First-principles data

| crystal | space group | system | theory | remark | average electron effective mass [mₑ] |
|---|---|---|---|---|---|
| MgSnN2O8 | #12 | - | r²SCAN | - | 0.49 |
| Y2InTaO7 | #40 | - | HLE17 | doubtful | 1.52 |
| BaAlRuO6 | P312 | - | r²SCAN | - | 5.90 |
| magnesium gallium oxide (MgGa2O4) | #160 | - | r²SCAN | - | 0.29 |
| lithium copper pyrophosphate (Li2CuP2O7) | #15 | - | r²SCAN | - | 49.00 |
| TaO(AsO4) | #85 | - | r²SCAN | - | 0.71 |
| C7H5Cl2N3 | #2 | - | r2SCAN+rVV10 | - | 8.20 |
| LaNiSb | F-43m | - | GGA-PBEsol | - | 0.53 |
| SnAt2 | R-3m | on the lattice of PbAt2 | r2SCAN+rVV10 | - | 0.22 |
| Pb15TiO17 | Pmm2 | - | r2SCAN+rVV10 | - | 0.55 |
| Ba2HfVO6 | #139 | - | r2SCAN+U | - | 0.99 |
| NaMgH3 | Pnma | - | r²SCAN | - | 0.51 |
| Cd2SiSeS3 | #1 | - | r²SCAN | - | 0.24 |
| KTlGa2Cl8 | R-3 | - | r2SCAN+rVV10 | - | 1.00 |
| TlFe2AuCl8 | #2 | - | r2SCAN+U+rVV10 | - | 18.00 |
| BaSrLa4O8 | #26 | - | r²SCAN | - | 1.10 |